First-principles data

* Sc4CSe3 (Cmmm): r2SCAN single-crystal elastic constant C44 63.5 GPa, single-crystal elastic constant C55 87.5 GPa, single-crystal elastic constant C66 60.4 GPa
* Sr2Au3Al (#25): r2SCAN single-crystal elastic constant C44 14.2 GPa, single-crystal elastic constant C55 21.1 GPa, single-crystal elastic constant C66 23.7 GPa
* Sc3Au2Al (#123): r2SCAN single-crystal elastic constant C11 133 GPa, single-crystal elastic constant C12 82.5 GPa, single-crystal elastic constant C13 87.5 GPa, single-crystal elastic constant C33 132 GPa, single-crystal elastic constant C44 51.0 GPa, single-crystal elastic constant C66 67.9 GPa
* InCr2Te4 (#227): r2SCAN+rVV10 single-crystal elastic constant C11 64.1 GPa, single-crystal elastic constant C12 47.2 GPa, single-crystal elastic constant C44 26.0 GPa
* NiCu5Zn (#8): r2SCAN single-crystal elastic constant C44 89.7 GPa, single-crystal elastic constant C55 51.4 GPa, single-crystal elastic constant C66 89.4 GPa, single-crystal elastic constant C15 -35.6 GPa, single-crystal elastic constant C25 0.4 GPa, single-crystal elastic constant C35 35.3 GPa
* MnRhP2 (#26): r2SCAN single-crystal elastic constant C11 199 GPa, single-crystal elastic constant C12 77.7 GPa, single-crystal elastic constant C13 50.1 GPa, single-crystal elastic constant C22 228 GPa, single-crystal elastic constant C23 61.7 GPa, single-crystal elastic constant C33 225 GPa
* Zr2Mn3Ni4 (#12): r2SCAN single-crystal elastic constant C46 8.7 GPa
* Cs2KFeF6 double perovskite: r2SCAN+U single-crystal elastic constant C11 77.6 GPa, single-crystal elastic constant C12 21.2 GPa, single-crystal elastic constant C44 15.7 GPa
* Nb3PtC (#63): r2SCAN single-crystal elastic constant C11 308 GPa, single-crystal elastic constant C12 195 GPa, single-crystal elastic constant C13 184 GPa, single-crystal elastic constant C22 313 GPa, single-crystal elastic constant C23 162 GPa, single-crystal elastic constant C33 411 GPa
* AgCu2MgO2(SeO4)2 (#1): r2SCAN single-crystal elastic constant C45 -6.1 GPa, single-crystal elastic constant C46 6.6 GPa, single-crystal elastic constant C56 -4.1 GPa
* Sr3In2GeSi (#44): r2SCAN single-crystal elastic constant C44 22.8 GPa, single-crystal elastic constant C55 27.7 GPa, single-crystal elastic constant C66 30.5 GPa
* Sr2RhPt3 (#166): r2SCAN single-crystal elastic constant C11 218 GPa, single-crystal elastic constant C12 90.6 GPa, single-crystal elastic constant C13 84.4 GPa, single-crystal elastic constant C33 219 GPa, single-crystal elastic constant C44 55.6 GPa, single-crystal elastic constant C14 9.8 GPa
* Nb2Si2O8(SO4) (Cc): r2SCAN single-crystal elastic constant C46 -11.5 GPa
* Ca11(CN2)2N6 (#136): r2SCAN single-crystal elastic constant C11 111 GPa, single-crystal elastic constant C12 63.6 GPa, single-crystal elastic constant C13 44.1 GPa, single-crystal elastic constant C33 157 GPa, single-crystal elastic constant C44 22.7 GPa, single-crystal elastic constant C66 48.2 GPa
* Pd8Cu3 (#12): r2SCAN single-crystal elastic constant C44 80.5 GPa, single-crystal elastic constant C55 45.6 GPa, single-crystal elastic constant C66 80.3 GPa, single-crystal elastic constant C15 -23.0 GPa, single-crystal elastic constant C25 -1.9 GPa, single-crystal elastic constant C35 26.4 GPa
* La5PtZn4 (#123): r2SCAN single-crystal elastic constant C11 85.9 GPa, single-crystal elastic constant C12 40.9 GPa, single-crystal elastic constant C13 41.1 GPa, single-crystal elastic constant C33 77.3 GPa, single-crystal elastic constant C44 19.8 GPa, single-crystal elastic constant C66 32.5 GPa
* Sr3AgZn (#11): r2SCAN single-crystal elastic constant C46 0.8 GPa
* Nb2WB2 (#127): r2SCAN single-crystal elastic constant C11 579 GPa, single-crystal elastic constant C12 122 GPa, single-crystal elastic constant C13 166 GPa, single-crystal elastic constant C33 503 GPa, single-crystal elastic constant C44 222 GPa, single-crystal elastic constant C66 186 GPa
* ThSi (Pnma): r2SCAN single-crystal elastic constant C44 11.9 GPa, single-crystal elastic constant C55 58.7 GPa, single-crystal elastic constant C66 83.2 GPa
* Sc2Rh4ZnAl (P4/mmm): r2SCAN single-crystal elastic constant C11 279 GPa, single-crystal elastic constant C12 120 GPa, single-crystal elastic constant C13 123 GPa, single-crystal elastic constant C33 274 GPa, single-crystal elastic constant C44 80.6 GPa, single-crystal elastic constant C66 78.4 GPa
* BiMgF6 (#148): r2SCAN single-crystal elastic constant C11 44.5 GPa, single-crystal elastic constant C12 -7.1 GPa, single-crystal elastic constant C13 21.8 GPa, single-crystal elastic constant C33 70.7 GPa, single-crystal elastic constant C44 40.7 GPa, single-crystal elastic constant C14 -18.4 GPa
* BaZn (#221): r2SCAN single-crystal elastic constant C11 40.7 GPa, single-crystal elastic constant C12 14.1 GPa, single-crystal elastic constant C44 17.6 GPa
* Ca3Al2TiO8 (P21): r2SCAN single-crystal elastic constant C11 312 GPa, single-crystal elastic constant C12 79.1 GPa, single-crystal elastic constant C13 127 GPa, single-crystal elastic constant C22 298 GPa, single-crystal elastic constant C23 98.4 GPa, single-crystal elastic constant C33 253 GPa
* SrSnV2O8 (#15): r2SCAN single-crystal elastic constant C11 85.5 GPa, single-crystal elastic constant C12 49.1 GPa, single-crystal elastic constant C13 28.4 GPa, single-crystal elastic constant C22 165 GPa, single-crystal elastic constant C23 52.0 GPa, single-crystal elastic constant C33 102 GPa
* Ag2InAsTe4 (#82): r2SCAN+rVV10 (remark: elastically unstable) single-crystal elastic constant C11 50.9 GPa, single-crystal elastic constant C12 41.9 GPa, single-crystal elastic constant C13 40.0 GPa, single-crystal elastic constant C33 48.5 GPa, single-crystal elastic constant C44 -7.1 GPa, single-crystal elastic constant C66 6.4 GPa
* Co3Ir5 (#65): r2SCAN single-crystal elastic constant C11 426 GPa, single-crystal elastic constant C12 216 GPa, single-crystal elastic constant C13 213 GPa, single-crystal elastic constant C22 427 GPa, single-crystal elastic constant C23 194 GPa, single-crystal elastic constant C33 429 GPa
* Y2ScP2 (#127): r2SCAN single-crystal elastic constant C11 164 GPa, single-crystal elastic constant C12 55.4 GPa, single-crystal elastic constant C13 52.3 GPa, single-crystal elastic constant C33 174 GPa, single-crystal elastic constant C44 65.3 GPa, single-crystal elastic constant C66 65.1 GPa
* YMg2Pd4Zn (#166): r2SCAN single-crystal elastic constant C11 154 GPa, single-crystal elastic constant C12 92.7 GPa, single-crystal elastic constant C13 76.8 GPa, single-crystal elastic constant C33 121 GPa, single-crystal elastic constant C44 16.2 GPa, single-crystal elastic constant C14 -17.4 GPa
* strontium tantalum oxynitride (#9): r2SCAN single-crystal elastic constant C44 61.4 GPa, single-crystal elastic constant C55 106 GPa, single-crystal elastic constant C66 74.2 GPa, single-crystal elastic constant C15 18.3 GPa, single-crystal elastic constant C25 26.0 GPa, single-crystal elastic constant C35 23.3 GPa
* BaZrGe2O7 (#5): r2SCAN single-crystal elastic constant C46 17.9 GPa
* Zr2Pd4Pt (#12): r2SCAN single-crystal elastic constant C46 -0.5 GPa
* Ba2InSnS5 (#36): r2SCAN+rVV10 single-crystal elastic constant C11 101 GPa, single-crystal elastic constant C12 33.7 GPa, single-crystal elastic constant C13 31.8 GPa, single-crystal elastic constant C22 55.1 GPa, single-crystal elastic constant C23 27.8 GPa, single-crystal elastic constant C33 58.0 GPa